crystal	space group	method	remark	result
ReIr3	P63/mmc	HSE06	-	cell volume V 112.3 Å³; number of atoms in the cell 8; volume per atom 14.03 Å³
Li2PbF6	P-31m, no. 162	r²SCAN+rVV10	-	cell volume V 99.27 Å³; number of formula units Z 1
CuAlS2	P3m1	HSEsol	-	cell volume V 73.26 Å³; number of atoms in the cell 4
InSn	P4/mmm	PBE	-	cell volume V 55.56 Å³; number of atoms in the cell 2
Mo3Ru4Zn	R-3m	N12	-	cell volume V (hexagonal axes, Z = 3) 342.3 Å³
K2Cd	P6/mmm, no. 191	r2SCAN	-	cell volume V 127.8 Å³; number of atoms in the cell 3
smithsonite (ZnCO3)	-	r²SCAN+D3(BJ)-ATM	-	cell volume V (hexagonal axes) 278.7 Å³; number of formula units Z 6
BaTaO3	Pm-3m	SevenNet-0 (machine-learned potential)	-	cell volume V (5 atoms) 70.89 Å³
ordered In0.8Ga0.2As	Cm, no. 8	PBEsol	-	cell volume V 540.2 Å³; number of atoms in the cell 20
Ca(XeF2)4(AsF6)2	P2_1, no. 4	r²SCAN+rVV10	-	cell volume V (Z = 2) 931.0 Å³; volume per atom 17.24 Å³
Dy2Pd2In	P4/mbm	PBE	-	cell volume V 222.4 Å³; number of formula units Z 2
La2YMn4Sn4	Immm, no. 71	PET-OMat-S (machine-learned potential)	not the ground state	cell volume V (Z = 2) 516.2 Å³; volume per atom 23.46 Å³
YSc2AlN4	Cm, no. 8	PET-OMAD-S (machine-learned potential)	-	cell volume V 181.4 Å³; number of atoms in the cell 16
In6As5Sb	P3m1, no. 156	r²SCAN+D3(BJ)	-	cell volume V 350.2 Å³; number of formula units Z 1
FeB-type HfSi	-	PBE	-	cell volume V (Z = 4) 136.8 Å³
MgNi2Fe3Sb(PO4)6	P1, no. 1	r²SCAN+U	-	cell volume V 448.1 Å³; number of formula units Z 1
TlTaBr5Cl3	P-1, no. 2	r²SCAN+rVV10	-	cell volume V (20 atoms) 583.2 Å³
Sc4IrAl3	Pmmm	r2SCAN	-	cell volume V 147.5 Å³; number of formula units Z 1; volume per atom 18.44 Å³
Al2B2N3Sb	P-6m2, no. 187	r²SCAN+rVV10	-	cell volume V 112.9 Å³; number of atoms in the cell 8
4H-Ge	-	LDA	-	cell volume V (8 atoms) 180.9 Å³; volume per atom 22.61 Å³
Ti2MoNi	Cmmm, no. 65	HISS	-	cell volume V 115.8 Å³; number of atoms in the cell 8; volume per atom 14.48 Å³
FeRu3Ir4	Cmmm, no. 65	PBE	-	cell volume V (Z = 2) 222.6 Å³
SnSi4	I-4m2, no. 119	LDA	-	cell volume V 437.8 Å³; number of formula units Z 4; volume per atom 21.89 Å³
Zn3SiS2F6	P-3m1, no. 164	SevenNet-l3i5+D3(BJ) (machine-learned potential)	-	cell volume V 199.4 Å³; number of atoms in the cell 12; volume per atom 16.62 Å³
SrCaHfRuO6	I-4, no. 82	MACE-MPA-0 (machine-learned potential)	-	cell volume V 257.6 Å³; number of atoms in the cell 20
BaCu2GaS4	I-42m, no. 121	PET-OMAD-S (machine-learned potential)	-	cell volume V (16 atoms) 327.3 Å³
CsKAg2Te2	P-3m1, no. 164	r2SCAN	-	cell volume V (6 atoms) 208.3 Å³
Sr2Pt4In3	Cmce, no. 64	PBEsol	-	cell volume V 758.2 Å³; number of formula units Z 4; volume per atom 21.06 Å³
YMo2Ga2	I4/mmm, no. 139	r2SCAN	-	cell volume V (10 atoms) 181.4 Å³
Zr2TiMoTe8	P2/m, no. 10	rev-vdW-DF2	-	cell volume V (12 atoms) 328.4 Å³; volume per atom 27.36 Å³
Ti5BSn3	P6_3/mcm, no. 193	PBEsol	-	cell volume V 299.1 Å³; number of atoms in the cell 18; volume per atom 16.62 Å³
LaNiO3	P4/mbm, no. 127	MACE-MPA-0 (machine-learned potential)	-	cell volume V 118.1 Å³; number of formula units Z 2